EAM (force field) predicts that MoTa2W3 intermetallic (P-3m1, #164) has a unit cell volume of 98.69 Å³ and a number of formula units Z of 1.
r²SCAN+U gives Ni2VO4F (C2/c, #15) a unit cell volume (64 atoms) of 748.8 Å³ and a volume per atom of 11.70 Å³.
DFT-PBEsol predicts that barium copper cadmium telluride (Ba2Cu2Cd2Te5) (C2/m, #12) has a unit cell volume (22 atoms) of 664.8 Å³ and a volume per atom of 30.22 Å³.
DFT-PBE gives NaO2 (P21/c) a unit cell volume of 169.0 Å³ and a number of formula units Z of 4.
DFT-r2SCAN gives lanthanum scandium platinum germanide (LaScPt2Ge2) (P-3m1, #164) a unit cell volume of 119.4 Å³ and a number of atoms in the cell of 6.
MACE-MPA-0 (machine-learned potential) predicts that magnesium lead selenide (MgPb4Se5) (C2/m, #12) has a unit cell volume of 567.2 Å³, a number of formula units Z of 2 and a volume per atom of 28.36 Å³.
AM05 gives PbSbO2I (Cmcm, #63) a unit cell volume (Z = 4) of 435.5 Å³.
DFT-r2SCAN gives LaZr3 intermetallic (P-6m2, #187) a unit cell volume (4 atoms) of 103.6 Å³.
r²SCAN+rVV10 predicts that Ag4Nb5MoO15F5 (P1, #1) has a unit cell volume (30 atoms) of 367.8 Å³.
DFT-r2SCAN gives Ag5Au2 intermetallic (C2/m, #12) a unit cell volume of 243.2 Å³ and a number of atoms in the cell of 14.
DFT-r2SCAN predicts that strontium molybdenum oxide (Sr2Mo2O5) (C2/c, #15) has a unit cell volume of 1501 Å³ and a number of formula units Z of 12.
DFT-r2SCAN gives Tl2IrS2Cl (P2_1/m, #11) a unit cell volume of 286.3 Å³ and a number of formula units Z of 2.
DFT-r2SCAN predicts that barium tin sulfide (BaSnS3) (P6_3/mmc, #194) has a unit cell volume (Z = 2) of 261.5 Å³ and a volume per atom of 26.15 Å³.
r²SCAN+rVV10 predicts that CuHgSeBr (Pmma, #51) has a unit cell volume (16 atoms) of 405.9 Å³.
rev-vdW-DF2 predicts that BP (P6_3/mmc, #194) has a unit cell volume of 63.84 Å³, a number of atoms in the cell of 4 and a volume per atom of 15.96 Å³.
r²SCAN+rVV10 predicts that InAl3Sb4 (P-43m) has a unit cell volume of 243.5 Å³ and a number of formula units Z of 1.